Simulation summary

LaPt in Pnma / r²SCAN / unit cell volume 202.1 Å³ / number of atoms in the cell 8
Cu₂B₂Se₃S in C2 / r2SCAN+rVV10 / volume of the unit cell (16 atoms) 255.7 Å³ / volume per atom 15.98 Å³
SrGa in Pnma / r²SCAN / cell volume V (Z = 4) 250.6 Å³
byströmite (magnesium antimonate) / GGA-PBE / unit cell volume (Z = 2) 209.6 Å³
Mn₃Pd₁₁ in Cmmm / GGA-PBE / volume of the conventional unit cell (Z = 2) 422.8 Å³ / volume per atom 15.10 Å³
HgZnSe₂ in I-42d / r2SCAN+SOC / volume of the unit cell 411.3 Å³ / number of atoms in the cell 16
LaCd₅ in P6/mmm / HSE06 / unit cell volume (Z = 1) 147.4 Å³ / volume per atom 24.57 Å³
copper aluminium diselenide in P-42c / r²SCAN / unit-cell volume (Z = 4) 345.4 Å³ / volume per atom 21.59 Å³